First-principles data

When SnVO2 [Cmcm] is calculated with PET-OMat, harmonic, on a structure that the potential relaxed and DFT didn't, the edge ratio ν_high/ν_low of the lowest-lying vibrational band gap predicted by an ML potential (1 for a gapless spectrum) is 1.02, the zero-point energy from a machine-learned potential is 48.4 meV/atom and the S_vib (298 K, MLIP) is 107.2 J/(mol K). We ran a learned potential, harmonic, on a structure that the potential relaxed and DFT didn't on Zr6CI12 [R-3] (element: C) and found that its edge ratio ν_high/ν_low of the lowest-lying vibrational band gap predicted by an ML potential (1 for a gapless spectrum) is 1.09, its zero-point energy from a machine-learned potential is 26.6 meV/atom, its S_vib (298 K, MLIP) is 788 J/(mol K), its C-projected average phonon frequency ⟨ω⟩ (ML potential) is 583 cm⁻¹ and its MLIP-predicted per-axis RMS thermal displacement of C atoms at 298 K is 0.099 Å. We ran a learned potential, harmonic, on a structure that the potential relaxed and DFT didn't on inverse perovskite La3SnN (at: M) and found that its edge ratio ν_high/ν_low of the lowest-lying vibrational band gap predicted by an ML potential (1 for a gapless spectrum) is 1.52, its zero-point energy from a machine-learned potential is 26.1 meV/atom, its S_vib (298 K, MLIP) is 202.5 J/(mol K) and its ω_min(M) (MLIP, negative if imaginary) is 19 cm⁻¹. We ran PET-OMat, harmonic, on a structure that the potential relaxed and DFT didn't on CoZrRuO6 [P-31c] and found that its edge ratio ν_high/ν_low of the lowest-lying vibrational band gap predicted by an ML potential (1 for a gapless spectrum) is 1.11, its zero-point energy from a machine-learned potential is 68.1 meV/atom and its S_vib (298 K, MLIP) is 157.5 J/(mol K).